With r2SCAN+U, we obtain for CoCdLiF6 [C2/c, #15] an electric field gradient V_zz at Co of 23.9 ×10²¹ V/m², a Co quadrupolar asymmetry parameter η_Q of 0.11, a Co quadrupolar coupling constant C_Q (absolute value) of 243 MHz and a highest Co NQR frequency of 52.0 MHz. Calculations on In2GaAlSb3P [P1] with DFT (r2SCAN) yield a crystal density of 5.096 g cm⁻³, a mean nearest-neighbour distance of 2.545 Å, a unit-cell edge length a of 6.190 Å, a lattice parameter b of 6.193 Å, a unit-cell edge length c of 7.518 Å and an average distance between P and its 4 nearest neighbours of 2.499 Å. With hybrid DFT (HSE06), we obtain for the Ca 2p3/2 core level of CaAl2O4 [P21/m] a binding energy with respect to the top of the valence band of 342.92 eV. With DFT (r2SCAN), we obtain for Sc6O5 [C2/m] an elastic tensor component C44 of 72.8 GPa, an elastic tensor component C55 of 89.9 GPa, an elastic tensor component C66 of 82.8 GPa, an elastic tensor component C15 of 4.7 GPa, an elastic tensor component C25 of -2.4 GPa and an elastic tensor component C35 of 1.5 GPa. With DFT (r2SCAN), we obtain for NaYAs2O7 [C2] an electron effective mass at 4° from [10−1] of 0.44 m₀, an electron effective mass at 25° from [101] of 0.56 m₀ and a m_e*[010] of 0.62 m₀. With DFT (r2SCAN), we obtain for cubic Tb2O3 an electric field gradient V_zz at O of 1.38 ×10²¹ V/m², an O quadrupolar asymmetry parameter η_Q of 0.61, an O quadrupolar coupling constant C_Q (absolute value) of 0.856 MHz and a highest O NQR frequency of 0.242 MHz. Calculations on Ni10HfSr [Pmmm, #47] with DFT (r2SCAN) yield a ρλ along the worst axis of 17.4 ×10⁻¹⁶ Ω m² and a charge-current spin polarization P_j of 6 %. With DFT (r2SCAN), we obtain for Ga4Ag2La3 [C2/m, #12] a ħω_p of 2.50 eV, a root mean square (RMS) electron velocity on the Fermi surface of 3.26 ×10⁵ m/s, a ρλ of 27.6 ×10⁻¹⁶ Ω m², an ω_p,min of 2.25 eV, a ħω_p (max) of 2.79 eV and a resistivity × MFP along the best axis of 20.9 ×10⁻¹⁶ Ω m². Calculations on NaAlTe2 [I4/mcm] (at 300 K) with r2SCAN+rVV10 yield a median mean free path (MFP) of heat-conducting phonons of 4.9 nm, a median group velocity of heat-carrying phonons of 1.8 km/s and a τ_median of heat-conducting phonons of 3.2 ps. Calculations on Pd9Nb2Mg [P4/mmm, #123] with DFT (r2SCAN) yield a mean Mg Bader volume of 5.5 Å3, a mean Nb Bader volume of 12.7 Å3 and a mean Pd Bader volume of 16.9 Å3. Calculations on a H_i center in InKBr3 [P-3, #147] (in the growth that favours it most) with r2SCAN+rVV10 with HSE06 band edges yield a defect formation energy at mid-gap of 1.65 eV. With DFT (r2SCAN), we obtain for Sc2Ni2Cu [C2/c] a Sc 3d PDOS at E_F (states/eV/Sc atom) of 0.73, a Ni 3d PDOS at E_F (states/eV/Ni atom) of 0.34 and a Cu 3d PDOS at E_F (states/eV/Cu atom) of 0.098. Calculations on ScTm2K3Se6 [C2/m, #12] with r2SCAN+rVV10 shifted to the HSE06 gap (remark: 4f levels left out) yield a direct absorption edge (α = 1 μm⁻¹) of 3.34 eV, a calculated absorption threshold measured from the band-gap energy of 0.77 eV, a direct absorption edge (α = 10 μm⁻¹) of 3.48 eV, a direct absorption coefficient at 589 nm of 0.00 per μm and a maximum theoretical PV efficiency for a 0.5-micrometer-thick absorber (direct absorption only) of 1.6 %. With r2SCAN+rVV10, we obtain for BiInBa3 [C2/m, #12] an absorption cross section per unit volume of a small sphere in water from 400 to 700 nm of 18 μm²/μm³ and an absorption cross section per unit volume of a small sphere in water from 700 to 1350 nm of 6.1 μm²/μm³. Calculations on C12H9NO3 [P-1] with r2SCAN+rVV10 shifted to the HSE06 gap yield a calculated absorption threshold measured from the band-gap energy of 0.05 eV, a direct absorption edge (α = 10 μm⁻¹) of 3.77 eV, a direct absorption coefficient at 589 nm of 0.00 per μm and a maximum theoretical PV efficiency for a 0.5-micrometer-thick absorber (direct absorption only) of 11.0 %. Calculations on Cs3W2Cl9 [P63/mmc] with r2SCAN+U+rVV10 yield an E_f of -1.70 eV atom⁻¹. In the lab, Cs3W2Cl9 (phase not stated) shows a formation enthalpy of -2507 kJ/mol (298 K, combustion and solution calorimetry).